formula & space group & case & method & remark & result \\
\hline
YIrGa$_{4}$ & Pmma & - & DFT (r2SCAN) & - & unscreened plasma energy of free electrons 2.93 eV; least unscreened plasma energy over polarisations 2.82 eV; lowest plasmon 14.86 eV; sunlight absorbed by an opaque piece 44 %; daylight through a 10 nm film 15 %; width of hyperbolic range 0.00 eV \\
K$_{2}$U$_{2}$PuSe$_{6}$ & C2/m & - & r2SCAN+rVV10 & - & sizes of spin moments (with spin-orbit coupling, U) 2.20 μB; sizes of spin moments (with spin-orbit coupling, Pu) 4.69 μB \\
Ca$_{3}$Ni$_{2}$Sn$_{3}$ & Cmcm & - & DFT (r2SCAN) & - & elastic constant (C11) 112 GPa; elastic constant (C12) 40.5 GPa; elastic constant (C13) 47.8 GPa; elastic constant (C22) 81.8 GPa; elastic constant (C23) 38.1 GPa; elastic constant (C33) 101 GPa \\
alpha-ZnP2O6 & C2/c & (100) surface, ending in half a plane of Zn over O, from the bulk band edges & hybrid DFT (HSE06) & - & surface electron affinity 0.97 eV \\
Y$_{2}$GeAs & Cmcm & - & DFT (r2SCAN) & - & shear modulus 52 GPa; Young's modulus 128 GPa \\
AgZn$_{2}$AlTe$_{4}$ & I$\bar{4}$2m & self-trapped electron polaron & r2SCAN+rVV10 & no self-trapped carrier was found & trapping energy 0.00 eV \\
OsSbSe & P2$_{1}$/c & - & DFT (r2SCAN) & - & electron mass (at 18° from the normal to the bc plane) 1.1 m_e; electron mass (at 18° from c) 2.0 m_e; electron mass (along b) 3.4 m_e \\
RuIr7 & Fm-3m & neutral Ru vacancy, 32-atom cell & optB86b-vdW & - & density of states within about 0.4 eV of the Fermi level 0.937 states/eV per atom \\
Ca$_{5}$MgTe$_{6}$ & C2/m & native Te interstitial & hybrid DFT (HSE06) & further charges may be stable & transition level above valence band (+2/0) 0.40 eV; transition level below conduction band (+2/0) 1.97 eV; transition level above valence band (0/-2) 2.36 eV; transition level below conduction band (0/-2) 0.02 eV \\
Ni$_{2}$MnIrO$_{8}$ & Cmmm & double counting: following, kelvin: 600, wavelength: 248 & r2SCAN+DMFT at 600 K with no U on the anions & - & paramagnet's gap in DMFT's optics 0.0 eV; reflectance at 248 nm by DMFT 27 %; absorption coefficient at 248 nm by DMFT 69.9 per μm; solar absorptance of a metal's flat surface by DMFT 53 %; daylight transmittance of a metal's 10 nm film by DMFT 36 % \\
AgBi$_{2}$ & C2/m & - & r2SCAN+rVV10 & - & field gradient Vzz (Ag) -3.61 ×10²¹ V/m²; field gradient's asymmetry (Ag) 0.54; field gradient Vzz (Bi) -18.1 ×10²¹ V/m²; field gradient's asymmetry (Bi) 0.85; quadrupole coupling size (Bi) 185 MHz; highest NQR line (Bi) 28.9 MHz \\
SrPd$_{6}$Sb$_{4}$ & P$\bar{6}$m2 & neutral Pd-on-Sb antisite defect (9-fold site), 33-atom host supercell, chemical potentials taken from the elemental phases & hybrid DFT (HSE06) & doubtful: it includes the strain energy of another functional's geometry & defect formation energy 2.11 eV \\
Ba$_{2}$Au$_{3}$In$_{4}$Sb & P$\bar{4}$m2 & - & DFT (r2SCAN) & - & calculated band gap 0.00 eV \\
BaScGa & P4/nmm & - & DFT (r2SCAN) & - & plasma frequency 0.81 eV; rms Fermi velocity 2.41 ×10⁵ m/s; resistivity times mean free path 202 ×10⁻¹⁶ Ω m²; lowest plasma frequency 0.71 eV; highest plasma frequency 0.97 eV; resistivity times mean free path along best axis 153 ×10⁻¹⁶ Ω m² \\
Tl$_{2}$CO$_{3}$ & C2/m & - & hybrid DFT (HSE06) & - & calculated least direct gap 4.01 eV; calculated band gap with spin-orbit coupling 3.47 eV; calculated least direct gap with spin-orbit coupling 3.85 eV \\
Bi2Sb4S4Te5 & Cm & sheet, 1 layer & r2SCAN+D3(BJ) & - & mean electron mass 0.15 electron masses \\